Calculated properties

According to r2SCAN+rVV10, a (2 1 0) slab of GeO<sub>3</sub>Sn [P2<sub>1</sub>/c, no. 14] (terminated by 2 O over Sn<sub>2</sub>Ge<sub>2</sub>, from the bulk band edges) has a surface EA of 3.47 eV.
According to HSE, a (1 0 0) slab of schafarzikite-type MnO<sub>4</sub>Sb<sub>2</sub> (terminated by SbO<sub>2</sub> over Sb, from the bulk band edges) has a surface EA of 3.73 eV.
According to r²SCAN, the (001) surface of HfTi2Pt4Sb4 [I-42m] (ending in half a plane of Pt over Sb, from the bulk band edges) has a surface EA of 3.68 eV.
At the r²SCAN level, a (1 0 0) slab of Bi<sub>6</sub>MgO<sub>16</sub>S<sub>2</sub> [C2, no. 5] (terminated by O over O, from the bulk band edges) shows a surface EA of 2.45 eV.